Calculated properties

Ti4FeAl2O (No. 164) by r2SCAN → shear modulus G 58.9 GPa, tensile modulus 154 GPa, transverse contraction ratio 0.31, volumetric mass density 4.67 g/cc, bulk modulus under hydrostatic loading 135 GPa, elastic anisotropy (universal index) 0.29